First-principles data

compound, symmetry, functional, result
Zr2MoIn, P4/mmm, DFT (r2SCAN), number of electrons in occupied 4d states per Zr atom 3.0; occupied Zr 4d band center relative to the Fermi level -1.72 eV; number of electrons in occupied 4d states per Mo atom 5.4; occupied Mo 4d band center relative to the Fermi level -1.53 eV; number of electrons in occupied 5s states per In atom 1.1; occupied In 5s band center relative to the Fermi level -6.04 eV
InCo3Sc4, P4/mmm, DFT (r2SCAN), number of electrons in occupied 5p states per In atom 2.5; occupied In 5p band center relative to the Fermi level -2.56 eV
AgSrLiGeS4, I-4, DFT (r2SCAN), number of electrons in occupied 4d states per Ag atom 9.8; occupied Ag 4d band center relative to the valence band maximum -3.46 eV; number of electrons in occupied 4s states per Ge atom 1.2; occupied Ge 4s band center relative to the valence band maximum -10.73 eV; number of electrons in occupied 4p states per Ge atom 2.2; number of electrons in occupied 3p states per S atom 4.9
Mg2Rh5GaB2, P4/mbm, DFT (r2SCAN), number of electrons in occupied 2p states per B atom 2.4; occupied B 2p band center relative to the Fermi level -4.64 eV
TlOsSc2, P4/mmm, DFT (r2SCAN), number of electrons in occupied 3d states per Sc atom 1.8; occupied Sc 3d band center relative to the Fermi level -2.15 eV; number of electrons in occupied 5d states per Os atom 7.1; occupied Os 5d band center relative to the Fermi level -2.28 eV; number of electrons in occupied 6s states per Tl atom 1.4; occupied Tl 6s band center relative to the Fermi level -7.06 eV
C16H16CaO5S, Cmc21, r²SCAN+rVV10, number of electrons in occupied 1s states per H atom 0.7; occupied H 1s band center relative to the valence band maximum -5.12 eV; number of electrons in occupied 2p states per C atom 2.8; occupied C 2p band center relative to the valence band maximum -4.27 eV; number of electrons in occupied 2p states per O atom 4.8; occupied O 2p band center relative to the valence band maximum -2.53 eV
dicalcium ruthenate (Ca2RuO4), Pbca, DFT (r2SCAN), number of electrons in occupied 4d states per Ru atom 5.9; occupied Ru 4d band center relative to the valence band maximum -3.85 eV; number of electrons in occupied 2p states per O atom 5.1; occupied O 2p band center relative to the valence band maximum -3.86 eV
Mg5AuIn4, P4/mmm, DFT (r2SCAN), number of electrons in occupied 5d states per Au atom 9.8; occupied Au 5d band center relative to the Fermi level -5.19 eV; number of electrons in occupied 5s states per In atom 1.4; occupied In 5s band center relative to the Fermi level -5.42 eV; number of electrons in occupied 5p states per In atom 2.8; occupied In 5p band center relative to the Fermi level -3.01 eV
BiY5P4, R-3m, DFT (r2SCAN), number of electrons in occupied 4d states per Y atom 1.9; number of electrons in occupied 6s states per Bi atom 1.6; occupied Bi 6s band center relative to the Fermi level -10.63 eV; number of electrons in occupied 6p states per Bi atom 3.7; occupied Bi 6p band center relative to the Fermi level -2.04 eV; number of electrons in occupied 3p states per P atom 4.0
MnMo4SiB2, I4/mcm, DFT (r2SCAN), number of electrons in occupied 4d states per Mo atom 5.3; occupied Mo 4d band center relative to the Fermi level -3.16 eV; number of electrons in occupied 3d states per Mn atom 5.7; occupied Mn 3d band center relative to the Fermi level -2.76 eV; number of electrons in occupied 3p states per Si atom 2.8; occupied Si 3p band center relative to the Fermi level -4.26 eV
Pu2BiNa3Se6, C2/m, r²SCAN+rVV10, number of electrons in occupied 4p states per Se atom 4.7; occupied Se 4p band center relative to the valence band maximum -2.44 eV
CuPt, P-6m2, DFT (r2SCAN), number of electrons in occupied 5d states per Pt atom 9.1; occupied Pt 5d band center relative to the Fermi level -3.48 eV; number of electrons in occupied 3d states per Cu atom 9.8; occupied Cu 3d band center relative to the Fermi level -2.28 eV
BiRh, Pnma, DFT (r2SCAN), number of electrons in occupied 4d states per Rh atom 8.5; occupied Rh 4d band center relative to the Fermi level -2.47 eV; number of electrons in occupied 6s states per Bi atom 1.7; occupied Bi 6s band center relative to the Fermi level -11.64 eV; number of electrons in occupied 6p states per Bi atom 3.1; occupied Bi 6p band center relative to the Fermi level -3.86 eV
Ca6PdSb2, P-62m, r²SCAN+rVV10, number of electrons in occupied 4d states per Pd atom 9.7; occupied Pd 4d band center relative to the Fermi level -2.79 eV; number of electrons in occupied 5s states per Sb atom 1.8; occupied Sb 5s band center relative to the Fermi level -9.38 eV; number of electrons in occupied 5p states per Sb atom 5.0; occupied Sb 5p band center relative to the Fermi level -2.53 eV
Ni3Co3V2, Pmmm, DFT (r2SCAN), number of electrons in occupied 3d states per V atom 3.9; occupied V 3d band center relative to the Fermi level -2.93 eV; number of electrons in occupied 3d states per Co atom 7.8; occupied Co 3d band center relative to the Fermi level -2.60 eV; number of electrons in occupied 3d states per Ni atom 8.8; occupied Ni 3d band center relative to the Fermi level -2.57 eV
FeLaSrO4, I4mm, r²SCAN+U, number of electrons in occupied 5d states per La atom 1.2; occupied La 5d band center relative to the valence band maximum -2.75 eV; number of electrons in occupied 4f states per La atom 0.2; occupied La 4f band center relative to the valence band maximum -2.00 eV; number of electrons in occupied 3d states per Fe atom 5.7; occupied Fe 3d band center relative to the valence band maximum -5.52 eV
TiZnSb2O6, P1, DFT (r2SCAN), number of electrons in occupied 3d states per Zn atom 9.9; occupied Zn 3d band center relative to the valence band maximum -4.86 eV; number of electrons in occupied 3d states per Ti atom 2.0; occupied Ti 3d band center relative to the valence band maximum -3.59 eV; number of electrons in occupied 5s states per Sb atom 1.6; occupied Sb 5s band center relative to the valence band maximum -6.14 eV
Au2La8Si, C2/m, DFT (r2SCAN), number of electrons in occupied 3p states per Si atom 2.8; occupied Si 3p band center relative to the Fermi level -2.04 eV
ZrTi2Ni3PdAs4, Pm, DFT (r2SCAN), number of electrons in occupied 4d states per Zr atom 3.1; occupied Zr 4d band center relative to the Fermi level -3.10 eV; number of electrons in occupied 3d states per Ti atom 3.0; occupied Ti 3d band center relative to the Fermi level -2.33 eV; number of electrons in occupied 3d states per Ni atom 8.9; occupied Ni 3d band center relative to the Fermi level -2.26 eV
Cu2YSrO5, P4/mmm, DFT (r2SCAN), number of electrons in occupied 4d states per Y atom 1.2; occupied Y 4d band center relative to the valence band maximum -3.82 eV; number of electrons in occupied 3d states per Cu atom 9.1; occupied Cu 3d band center relative to the valence band maximum -3.32 eV; number of electrons in occupied 2p states per O atom 5.1; occupied O 2p band center relative to the valence band maximum -3.19 eV
Al2Ir2MnTi2Mg, P-4m2, DFT (r2SCAN), number of electrons in occupied 3p states per Al atom 2.8; occupied Al 3p band center relative to the Fermi level -3.61 eV
Al3NiTi2, P63/mmc, DFT (r2SCAN), number of electrons in occupied 3d states per Ti atom 2.9; occupied Ti 3d band center relative to the Fermi level -1.54 eV; number of electrons in occupied 3d states per Ni atom 8.9; occupied Ni 3d band center relative to the Fermi level -2.30 eV; number of electrons in occupied 3p states per Al atom 2.5; occupied Al 3p band center relative to the Fermi level -3.55 eV
InTlRb2O4, P2/m, DFT (r2SCAN), number of electrons in occupied 4p states per Rb atom 5.9; occupied Rb 4p band center relative to the valence band maximum -10.11 eV; number of electrons in occupied 6s states per Tl atom 0.8; occupied Tl 6s band center relative to the valence band maximum -4.87 eV; number of electrons in occupied 6p states per Tl atom 0.8; occupied Tl 6p band center relative to the valence band maximum -2.31 eV
Zn6La5Ba, Cmmm, DFT (r2SCAN), number of electrons in occupied 3d states per Zn atom 9.9; occupied Zn 3d band center relative to the Fermi level -7.20 eV